{"formula": "La6AsP2Se3", "sg": "C2/m", "xc": "r²SCAN+rVV10", "distance to the convex hull [meV/atom]": 0.0, "cohesive energy E_c [eV/atom]": 5.76, "density of states at the Fermi level [per eV per atom]": 0.39, "bare electronic specific heat coefficient γ [mJ/(mol K²)]": 11.2, "crystal density [g/cm^3]": 5.93}
{"formula": "Sc2PtGa3", "sg": "Pmm2", "xc": "DFT (r2SCAN)", "distance to the convex hull [meV/atom]": 81, "cohesive energy E_c [eV/atom]": 4.57, "density of states at the Fermi level [per eV per atom]": 0.48, "bare electronic specific heat coefficient γ [mJ/(mol K²)]": 6.72, "crystal density [g/cm^3]": 7.76, "formation energy with SOC [eV/atom]": -0.853}
{"formula": "magnesium nickel silicide (Mg2Ni3Si)", "sg": "P6_3/mmc", "xc": "DFT (r2SCAN)", "distance to the convex hull [meV/atom]": 11, "cohesive energy E_c [eV/atom]": 4.11, "density of states at the Fermi level [per eV per atom]": 0.42, "bare electronic specific heat coefficient γ [mJ/(mol K²)]": 5.94, "crystal density [g/cm^3]": 5.43}
{"formula": "zirconium iron platinum silicide (Zr2FePt3Si4)", "sg": "P-4m2", "xc": "DFT (r2SCAN)", "distance to the convex hull [meV/atom]": 38, "cohesive energy E_c [eV/atom]": 6.07, "density of states at the Fermi level [per eV per atom]": 0.20, "bare electronic specific heat coefficient γ [mJ/(mol K²)]": 4.7, "crystal density [g/cm^3]": 9.96, "formation energy with SOC [eV/atom]": -0.893}